LiCdTeI in R3m by LDA => bulk modulus 29 GPa
La5Ir3 in P4/ncc by r2SCAN => bulk modulus 63 GPa
Al2PdY in Cmcm by SevenNet-l3i5 (machine-learned potential) => bulk modulus 96 GPa
C11H7Co2N3O7 in P-1 by r2SCAN+rVV10 => bulk modulus 42 GPa